GdNi5 [P6/mmm]; r2SCAN; site moments (Gd) 7.09 μB
MnNiRhSn [F-43m]; r2SCAN; site moments (Mn) 3.96 μB; site moments (Ni) 0.57 μB; site moments (Rh) 0.43 μB
Y5Ru2Pt [I4/mcm, No. 140]; r2SCAN; site moments (Ru) 0.07 μB
Li2MgMnF6 [R3, No. 146]; r2SCAN+U; site moments (Mn) 4.23 μB
Cs2PuI5Cl [I4mm, No. 107]; r2SCAN+rVV10; site moments (Pu) 4.12 μB; site moments (Cl) -0.04 μB
ScHf4TaGe4 [P4/m, No. 83]; r2SCAN; site moments (Sc) 0.15 μB; site moments (Hf) 0.05 μB